Simulation summary

## Lu6IrBr10 [P-1]
r²SCAN+rVV10 results
magnetisation μ0M: 0.023 T

## Al1 Fe1 Mn2 [Imm2]
DFT (r2SCAN) results
incompressibility: 105 GPa

## Ga3 Nb1 Ni12 [P4/mmm]
DFT (r2SCAN) results
incompressibility: 210 GPa

## ordered SiS0.5Se1.5 [C2]
DFT (LDA) results
remark: doubtful
conduction-band effective mass: 0.45 m0